According to r2SCAN, Fe2MnPd6 (space group No. 12) has a plasma frequency of 4.72 eV, a root-mean-square Fermi velocity of 4.58 ×10⁵ m/s, a figure of merit ρ0λ of 14.6 ×10⁻¹⁶ Ω m², a smallest intraband plasma frequency of 4.14 eV, a largest principal plasma frequency of 5.28 eV and a ρλ product along the best axis of 11.9 ×10⁻¹⁶ Ω m².

At the r2SCAN level, Fe2Pt (space group No. 227) shows a plasma frequency of 5.50 eV, a root-mean-square Fermi velocity of 5.68 ×10⁵ m/s, a figure of merit ρ0λ of 10.6 ×10⁻¹⁶ Ω m² and a spin polarization of the current of 45 %.

At the r2SCAN level, B4MnNb (space group No. 55) shows a plasma frequency of 2.61 eV, a root-mean-square Fermi velocity of 2.69 ×10⁵ m/s, a figure of merit ρ0λ of 20.8 ×10⁻¹⁶ Ω m², a smallest intraband plasma frequency of 2.31 eV, a largest principal plasma frequency of 2.81 eV and a ρλ product along the best axis of 18.8 ×10⁻¹⁶ Ω m².

At the r2SCAN level, CaIrK3O6 (space group No. 167) shows a plasma frequency of 0.79 eV, a root-mean-square Fermi velocity of 0.73 ×10⁵ m/s, a figure of merit ρ0λ of 68.7 ×10⁻¹⁶ Ω m², a smallest intraband plasma frequency of 0.53 eV, a largest principal plasma frequency of 1.14 eV and a ρλ product along the best axis of 41.1 ×10⁻¹⁶ Ω m².